Calculated properties

Q: What does DFT-PBEsol give for alpha-GaBr2?
A: The cell volume V is 729.9 Å³ and the number of atoms in the cell is 24.

Task: estimate the DFT-r2SCAN result for K2AgAs (space group Cmcm).
Answer: cell volume V (Z = 4) 475.5 Å³ and volume per atom 29.72 Å³

Task: estimate the PBE0 result for AlSb (space group F-43m).
Answer: cell volume V (8 atoms) 234.6 Å³ and volume per atom 29.33 Å³

Q: What does PBE+U give for SrLu2Mn2O7 (space group C2/m)?
A: The cell volume V is 590.9 Å³, the number of atoms in the cell is 48 and the volume per atom is 12.31 Å³.

Task: estimate the AM05 result for Sc2S (space group P-3m1).
Answer: cell volume V (3 atoms) 60.34 Å³

Q: What does r²SCAN+D3(BJ) give for InAl2Bi3 (space group Imm2)?
A: The cell volume V (12 atoms) is 403.9 Å³.

Task: estimate the DFT-r2SCAN result for La2AlSi (space group Amm2).
Answer: cell volume V 221.2 Å³ and number of formula units Z 2

Task: estimate the DFT-HSE06 result for Ga2GeSe (space group I-42d).
Answer: cell volume V 384.3 Å³ and number of atoms in the cell 16